First-principles data

r2SCAN+rVV10 predicts that CaPb4Se5 (I4/mmm) has a unit cell volume of 568.8 Å³ and a number of atoms in the cell of 20.